At the the study of a defect in HSE06 (with r2SCAN's lattice and size correction) level, Te vacancy in CsCuMgTe2 (I-4m2) shows a donor ionisation energy EC − ED calculated with HSE06 of 2.00 eV, an acceptor transition level of the defect above the valence band maximum (HSE06) of 2.45 eV and a ΔE between deepest V_anion level and nearest band edge (HSE06) of 0.77 eV.